First-principles data

formula	symmetry	functional	result
Al2AuCo	P4/mmm	r2SCAN	average Bader volume per Co atom 18.5 Å^3; average Bader volume per Au atom 23.7 Å^3; average Bader volume per Al atom 6.4 Å^3
Al7Cu2Y2Ca	R-3m	r2SCAN	Ca 3d PDOS at E_F (states/eV/Ca atom) 0.33; Y 4d PDOS at E_F (states/eV/Y atom) 0.89; Cu 3d PDOS at E_F (states/eV/Cu atom) 0.063; Al 3p PDOS at E_F (states/eV/Al atom) 0.24